First-principles data

TaNbMoWAs8 (Cm, no. 8) by DFT-r2SCAN => conventional cell volume (24 atoms) 421.7 Å³
MgSc3O (Pmmm, no. 47) by SevenNet-l3i5 (machine-learned potential) (remark: doubtful: it relaxed to a cell whose proportions differ from the given one's by over 8%) => volume of the conventional unit cell (Z = 1) 92.63 Å³, volume per atom 18.53 Å³
Mg4Al6O12Se (I-43m, no. 217) by DFT-r2SCAN => unit cell volume (46 atoms) 635.7 Å³, volume per atom 13.82 Å³
K (Im-3m) by PET-MAD-S 1.6 (machine-learned potential) => unit cell volume 150.8 Å³, number of atoms in the cell 2
YSe2 (P4/nmm) by optB86b-vdW => volume of the unit cell 135.8 Å³, number of atoms in the cell 6, volume per atom 22.64 Å³
LiLaNBr (R3m) by AM05 => unit cell volume (hexagonal axes, Z = 3) 260.4 Å³
AlVO4 (aluminum vanadate) (Cmcm, no. 63) by DFT-PBEsol => conventional cell volume (Z = 4) 259.2 Å³
wurtzite boron nitride by r2SCAN+rVV10 => unit cell volume 23.60 Å³, number of formula units Z 2
KLuSTe (R3m) by PET-OMat-S (machine-learned potential) => unit cell volume (hexagonal axes) 355.8 Å³, number of atoms in the cell 12
LaCoZn3 (Pm-3m) by DFT-PBEsol => conventional cell volume (5 atoms) 93.89 Å³, volume per atom 18.78 Å³
LaFe2P2 (I4/mmm, no. 139) by r2SCAN+rVV10 => conventional cell volume 166.8 Å³, number of atoms in the cell 10
ScAl2BiO6 (R3, no. 146) by DFT-PBE => volume of the conventional unit cell (hexagonal axes) 323.8 Å³, number of atoms in the cell 30
NaCl-type barium selenide by PBE0 => cell volume (Z = 4) 292.2 Å³, volume per atom 36.52 Å³
Zr4AlGe (I422, no. 97) by DFT-HSE06 => volume of the conventional unit cell 244.5 Å³, number of atoms in the cell 12, volume per atom 20.37 Å³
Y3Pd2Sn7 (R-3m, no. 166) by DFT-r2SCAN => unit cell volume (hexagonal axes) 890.9 Å³, number of atoms in the cell 36
RbTaO3 (rubidium tantalate) (R3m, no. 160) by DFT-r2SCAN => unit cell volume (hexagonal axes) 198.8 Å³, number of formula units Z 3